First-principles data

| Formula | Symmetry | Functional | Result |
|---|---|---|---|
| Sr6BiSb2P | No. 14 | r²SCAN+rVV10 | quadrupole coupling size (Sb) 84.1 MHz; highest NQR line (Sb) 23.8 MHz; field gradient Vzz (P) 1.91 ×10²¹ V/m²; field gradient's asymmetry (P) 0.83 |
| NiMnSbO6 | No. 163 | r²SCAN+U | quadrupole coupling size (Mn) 7.93 MHz; highest NQR line (Mn) 2.38 MHz; field gradient Vzz (Sb) 6.61 ×10²¹ V/m²; field gradient's asymmetry (Sb) 0.00; quadrupole coupling size (Sb) 86.9 MHz; highest NQR line (Sb) 26.1 MHz |
| Sr2ScIr4Sn3 | No. 115 | r²SCAN | quadrupole coupling size (Sc) 10.1 MHz; highest NQR line (Sc) 2.16 MHz |
| Cs2Ca(TeO3)2 | No. 166 | r²SCAN | quadrupole coupling size (O) 6.34 MHz; highest NQR line (O) 1.90 MHz |
| C20H20N10NiO2S4 | No. 2 | r²SCAN+rVV10 | quadrupole coupling size (O) 8.58 MHz; highest NQR line (O) 2.54 MHz |
| Ca2CuO2Cl2 | I4/mmm | r²SCAN+U | quadrupole coupling size (Cu) 49.4 MHz; highest NQR line (Cu) 24.7 MHz; field gradient Vzz (O) 8.48 ×10²¹ V/m²; field gradient's asymmetry (O) 0.25; quadrupole coupling size (O) 5.25 MHz; highest NQR line (O) 1.56 MHz |
| BaScPt2Ga2 | No. 164 | r²SCAN | quadrupole coupling size (Sc) 4.78 MHz; highest NQR line (Sc) 1.02 MHz; field gradient Vzz (Ga) 12.0 ×10²¹ V/m²; field gradient's asymmetry (Ga) 0.00; quadrupole coupling size (Ga) 49.4 MHz; highest NQR line (Ga) 24.7 MHz |
| TaMnPt14 | P4/mmm | r²SCAN | quadrupole coupling size (Mn) 3.80 MHz; highest NQR line (Mn) 1.14 MHz |
| MgAs2O4 | P42/mbc | r²SCAN | quadrupole coupling size (As) 220 MHz; highest NQR line (As) 111 MHz |
| MgV2O2(BO3) | No. 55 | r²SCAN+U | quadrupole coupling size (B) 2.67 MHz; highest NQR line (B) 1.34 MHz |
| Sr2Ca2Pd15 | No. 166 | r²SCAN | quadrupole coupling size (Ca) 5.92 MHz; highest NQR line (Ca) 1.27 MHz |
| chromium niobate | No. 119 | r²SCAN+U | quadrupole coupling size (Nb) 63.6 MHz; highest NQR line (Nb) 10.6 MHz |
| ScTaP | No. 62 | r²SCAN | quadrupole coupling size (Ta) 607 MHz; highest NQR line (Ta) 130 MHz; field gradient Vzz (P) 2.15 ×10²¹ V/m²; field gradient's asymmetry (P) 0.31 |
| lithium zirconium nitride | No. 164 | r²SCAN | quadrupole coupling size (Zr) 10.3 MHz; highest NQR line (Zr) 3.09 MHz; field gradient Vzz (N) 0.41 ×10²¹ V/m²; field gradient's asymmetry (N) 0.00; quadrupole coupling size (N) 0.202 MHz; highest NQR line (N) 0.152 MHz |
| MgNi4Si2 | No. 140 | r²SCAN | quadrupole coupling size (Ni) 16.8 MHz; highest NQR line (Ni) 8.66 MHz; field gradient Vzz (Si) 2.93 ×10²¹ V/m²; field gradient's asymmetry (Si) 0.06 |
| Ba2PdZn4Si3 | No. 115 | r²SCAN | quadrupole coupling size (Pd) 182 MHz; highest NQR line (Pd) 54.7 MHz |